Computed values

Compound, Space group, System, Functional, Remark, Result
HfZrO4, #7, "oxygen vacancy neighboring oxygen-site nitrogen, ordered alloy structure", r2SCAN, a level of N_O–v_O may be missing, pairing energy for (N_O–V_O)³⁺ from N_O⁺ + V_O²⁺ (positive means attraction) 0.70 eV; pairing energy for (N_O–V_O)⁺ from N_O⁻ + V_O²⁺ (positive means attraction) 0.67 eV; pairing energy for (N_O–V_O)⁰ from N_O⁻ + V_O⁺ (positive means attraction) 0.40 eV; pairing energy for (N_O–V_O)⁻ from N_O⁻ + V_O⁰ (positive means attraction) 0.17 eV; pairing energy for (N_O–V_O)²⁻ from N_O⁻ + V_O⁻ (positive means attraction) -0.03 eV; pairing energy for (N_O–V_O)³⁻ from N_O⁻ + V_O²⁻ (positive means attraction) -0.12 eV
rhombohedral perovskite LaAlO3, -, lanthanum-site strontium neighboring aluminum-site silicon, r2SCAN, -, pairing energy for (Si_Al–Sr_La)⁰ from Si_Al⁺ + Sr_La⁻ (positive means attraction) 0.14 eV
zinc-blende InP, F-43m, Be on In's site next to Sn on In's site, r2SCAN, -, pairing energy for (Be_In–Sn_In)⁰ from Be_In⁻ + Sn_In⁺ (positive means attraction) 0.28 eV
2H-MoS2, -, molybdenum vacancy neighboring molybdenum-site titanium, HSE06, -, pairing energy for (Ti_Mo–V_Mo)⁰ from Ti_Mo⁰ + V_Mo⁰ (positive means attraction) 0.91 eV; pairing energy for (Ti_Mo–V_Mo)⁻ from Ti_Mo⁻ + V_Mo⁰ (positive means attraction) 1.06 eV
wurtzite AlN, #186, nitrogen-site sulfur neighboring nitrogen-site carbon, HSE06, C_N(+5) may not be converged, pairing energy for Fermi energy at the valence band edge (positive means attraction) -0.96 eV
zincite (ZnO), -, oxygen-site nitrogen neighboring oxygen-site nitrogen, PBE0, -, pairing energy for (N_O–N_O)²⁺ from N_O⁺ + N_O⁺ (positive means attraction) 3.72 eV; pairing energy for (N_O–N_O)⁻ from N_O⁻ + N_O⁰ (positive means attraction) 0.38 eV; pairing energy for (N_O–N_O)²⁻ from N_O⁻ + N_O⁻ (positive means attraction) -0.47 eV
beta-Ga2O3, -, oxygen-site carbon neighboring gallium-site beryllium, HSE06, Be_Ga–C_O(+5) has rearranged away from the named sites; Be_Ga–C_O(+5) may not be converged, pairing energy for Fermi energy at mid-gap (positive means attraction) 2.52 eV
3C-SiC, F-43m, vacancy of Si next to interstitial H, HSE06, v_Si–H_i(+1) can rearrange into a lower defect; v_Si–H_i can rearrange into a lower defect; v_Si(+1) can rearrange into a lower defect; v_Si can rearrange into a lower defect, pairing energy for Fermi energy at the valence band edge (positive means attraction) 2.56 eV
diamond cubic Si, Fd-3m, S on Si's site next to Te on Si's site, HSE06, -, pairing energy for (S_Si–Te_Si)²⁺ from S_Si⁺ + Te_Si⁺ (positive means attraction) 1.87 eV; pairing energy for (S_Si–Te_Si)⁺ from S_Si⁰ + Te_Si⁺ (positive means attraction) 1.97 eV; pairing energy for (S_Si–Te_Si)⁰ from S_Si⁰ + Te_Si⁰ (positive means attraction) 1.94 eV
zinc-blende ZnTe, -, tellurium vacancy neighboring zinc-site aluminum, HSE06, the host may rearrange around Al_Zn–v_Te(0); Al_Zn–v_Te can rearrange into a lower defect; v_Te can rearrange into a lower defect, pairing energy for neutral defects (positive means attraction) 0.77 eV
A-La2O3, -, lanthanum-site zirconium neighboring oxygen-site nitrogen, PBE0, the host may rearrange around N_O–Zr_La(+6); N_O–Zr_La(+6) may not be converged; the host may rearrange around N_O(+5); N_O(+5) may not be converged, pairing energy for (N_O–Zr_La)⁶⁺ from N_O⁵⁺ + Zr_La⁺ (positive means attraction) 0.49 eV
C, #227, carbon interstitial neighboring a substitutional tin dopant, r2SCAN, Sn_C–C_i(+1) may not be converged, pairing energy for (Sn_C–C_i)⁺ from Sn_C⁰ + C_i⁺ (positive means attraction) 2.24 eV